crystal	symmetry	method	remark	result
Tb2MgTiO6 (terbium magnesium titanium oxide)	#14	r2SCAN meta-GGA	4f moments left out	magnetization M 0.0 Bohr magnetons per atom
amorphous Hf90Al5La5 oxide	-	r²SCAN+rVV10	a learned potential made the glass; this method failed its lab check; its conductivities tend to be low	Allen-Feldman thermal conductivity at 600 K 0.999 W m-1 K-1